Calculated properties

thallium strontium fluoride (TlSrF₅) (space group C2/c, No. 15) by DFT (r2SCAN) -> conduction-band effective mass 0.78 m0
sodium silver osmium bromide (NaAgOsBr₆) (space group P-31c, No. 163) by r²SCAN+rVV10 -> conduction-band effective mass 7.50 m0
strontium protactinium molybdenum oxide (SrPaMo₂O₈) (space group I-4, No. 82) by r²SCAN+U -> conduction-band effective mass 7.40 m0
potassium silver zirconium fluoride (KAg₂ZrF₈) (space group P-1, No. 2) by DFT (r2SCAN) -> conduction-band effective mass 26.00 m0
LiNbO3-type zinc metagermanate (space group R3c, No. 161) by PBEsol+SOC -> conduction-band effective mass 0.22 m0
Ca₂ZnO₂Br₂ (space group C2/m, No. 12) by DFT (r2SCAN) -> conduction-band effective mass 0.38 m0
ordered Ti₀.₂₅Hf₀.₇₅Se₂ (space group P2/m, No. 10) by r²SCAN+D3(BJ) (remark: doubtful) -> conduction-band effective mass 0.46 m0
magnesium thorium nitride (MgThN₂) (space group Pmmn, No. 59) by DFT (r2SCAN) -> conduction-band effective mass 0.36 m0
rubidium potassium mercury fluoride (Rb₂KHgF₆) (space group P-1, No. 2) by DFT (r2SCAN) -> conduction-band effective mass 8.40 m0
cerium titanium oxide (Ce₂Ti₂O₇) (space group Fd-3m, No. 227) by r²SCAN+U -> conduction-band effective mass 1.40 m0
stannite-type Cu₂HgSnTe₄ by HSE06 with spin–orbit coupling -> conduction-band effective mass 0.17 m0
Sr4LaO(BO3)3 (space group Cm) by DFT (r2SCAN) -> conduction-band effective mass 0.61 m0
CaSeBr (space group C2/m, No. 12) by r²SCAN+rVV10 -> conduction-band effective mass 0.41 m0
Ag₂FeGeSe₄ (space group Pmn2₁, No. 31) by DFT (r2SCAN) (remark: not the ground state) -> conduction-band effective mass 0.09 m0
tetrafluoromethane (space group C2/c, No. 15) by HSE06+D3 -> conduction-band effective mass 0.67 m0
h-BN (space group P63/mmc), +1% uniaxial strain along [1-100] by non-SCC DFTB+LJ (tight binding) -> conduction-band effective mass 0.57 m0
barium arsenide (Ba₃As₁₄) (space group P2₁/c, No. 14) by r²SCAN+rVV10 -> conduction-band effective mass 0.98 m0
calcium magnesium copper phosphide (Ca₃Mg₂Cu₂P₄) (space group P-3m1, No. 164) by DFT (r2SCAN) -> conduction-band effective mass 0.68 m0
cesium lanthanum hafnium sulfide (Cs₃La₃HfS₈) (space group R-3m, No. 166) by r²SCAN+rVV10 -> conduction-band effective mass 0.65 m0
ordered InSe₀.₅S₀.₅ (space group P2/m, No. 10), superlattice, 1/1 stacking by hybrid DFT (HSE06) -> conduction-band effective mass 0.31 m0
KLaSSe (space group R3m, No. 160) by DFT (PBEsol) -> conduction-band effective mass 0.64 m0
CIN (space group R3m, No. 160), P = 4 GPa by r²SCAN+D3(BJ)-ATM+SOC (remark: doubtful) -> conduction-band effective mass 0.81 m0
strontium gadolinium tungsten oxide (Sr₂GdWO₆) (space group C2/m, No. 12) by r²SCAN+U -> conduction-band effective mass 0.92 m0
PbBOF₃ (space group P2₁/c, No. 14) by r²SCAN+rVV10 -> conduction-band effective mass 0.94 m0